tetragonal Np2AsSe in P4/mmm, #123 by DFT-HSE06 -> calculated band gap 0.00 eV
cubic GaOsFeTa in F-43m, #216 by DFT-r2SCAN -> calculated band gap 0.42 eV
triclinic C17H15NO4 in P1, #1 by HSE06+D3(BJ) -> calculated band gap 3.52 eV
monoclinic Pd5Ni in C2/m, #12, lattice parameters set to PtPd5 values by DFT-PBEsol -> calculated band gap 0.00 eV
cubic InPt2Zr in Fm-3m, #225 by DFT-HSE06 -> calculated band gap 0.00 eV
monoclinic NaH5P2O8 in P21/c, #14 by DFT-HSE06 -> calculated band gap 7.57 eV
orthorhombic InBi2AgS5 in Cmc21, #36 by DFT-HSE06 -> calculated band gap 1.86 eV
tetragonal Cs3TaO8 in I-42m, #121 by DFT-HSE06 -> calculated band gap 5.47 eV
monoclinic Mn3S4 in C2/m, #12 by DFT-HSE06 -> calculated band gap 0.00 eV
Ba2MgUS6 in P21/c by DFT-HSE06 -> calculated band gap 2.03 eV
tetragonal Bi4PbSnCd2 in I-4, #82 by HISS -> calculated band gap 0.00 eV
Cd0.75Zn0.25Se in P63mc, #186, random mixed crystal by DFT-HSE06 -> calculated band gap 1.74 eV